Q: What does CAM-B3LYP give for ordered CdSn0.5Ge0.5P1.5As0.5 (Pc) (remark: doubtful: it includes the strain energy of another functional's geometry)?
A: The relative energy vs. P1 ordering is 57.52 meV/atom.